## La6Sn2CO (space group Fm-3m, cubic)
DFT (r2SCAN) results
E_hull: 0.0 meV/atom
energy of cohesion: 5.24 eV per atom
N(EF): 0.56 per eV per atom
γ_bare: 13.3 mJ/(mol K²)
density: 6.72 g/cm^3
spin-orbit-corrected formation energy per atom: -1.181 eV per atom

## CaAg2Al (space group R-3m, rhombohedral)
DFT (r2SCAN) results
E_hull: 51 meV/atom
energy of cohesion: 3.10 eV per atom
N(EF): 0.39 per eV per atom
γ_bare: 3.68 mJ/(mol K²)
density: 5.30 g/cm^3

## Ca2WN3 (space group P-1)
DFT (r2SCAN) results
vibrational entropy S_vib at T = 50 K: 10.2 J/(mol K)
vibrational entropy S_vib at T = 100 K: 37.2 J/(mol K)
vibrational entropy S_vib at T = 200 K: 92.4 J/(mol K)
vibrational entropy S_vib at T = 298 K: 135.6 J/(mol K)
vibrational entropy S_vib at T = 600 K: 226.8 J/(mol K)
vibrational entropy S_vib at T = 1000 K: 299.4 J/(mol K)

## HfNb3Al2C2 (space group P3m1, trigonal)
DFT (r2SCAN) results
E_hull: 45 meV/atom
energy of cohesion: 6.65 eV per atom
N(EF): 0.37 per eV per atom
γ_bare: 6.96 mJ/(mol K²)
density: 7.42 g/cm^3
spin-orbit-corrected formation energy per atom: -0.644 eV per atom

## Sc2NbGaC (space group P4/mmm, tetragonal)
PBEsol+DMFT results
γel: 8.305 mJ/(mol K²)

## Pd4Cu3Ga2 (space group P-3m1, trigonal)
DFT (r2SCAN) results
E_hull: 25 meV/atom
energy of cohesion: 4.17 eV per atom
N(EF): 0.19 per eV per atom
γ_bare: 4.14 mJ/(mol K²)
density: 10.34 g/cm^3

## Cr2Pt3 (space group I4/mmm, tetragonal)
PBEsol+DMFT results
γel: 24.085 mJ/(mol K²)

## W4V2CN5 (space group P3m1, trigonal)
PBEsol+DMFT results
γel: 19.34 mJ/(mol K²)

## CaTeS2Br (space group P21/m)
r2SCAN+rVV10 results
E_hull: 100 meV/atom
energy of cohesion: 3.56 eV per atom
N(EF): 0.08 per eV per atom
γ_bare: 0.95 mJ/(mol K²)
density: 2.98 g/cm^3
spin-orbit-corrected formation energy per atom: -1.083 eV per atom

## Pt2ScO6 (space group P-31m, trigonal)
DFT (r2SCAN) results
E_hull: 93 meV/atom
energy of cohesion: 5.04 eV per atom
N(EF): 0.48 per eV per atom
γ_bare: 10.17 mJ/(mol K²)
density: 8.62 g/cm^3
spin-orbit-corrected formation energy per atom: -1.459 eV per atom

## Ta4Fe5Zn (space group P4/mmm, tetragonal)
DFT (r2SCAN) results
E_hull: 86 meV/atom
energy of cohesion: 5.68 eV per atom
N(EF): 0.51 per eV per atom
γ_bare: 11.9 mJ/(mol K²)
density: 12.74 g/cm^3
spin-orbit-corrected formation energy per atom: -0.024 eV per atom

## Y5NiS4 (space group I4/m, tetragonal)
PBEsol+DMFT results
γel: 17.75 mJ/(mol K²)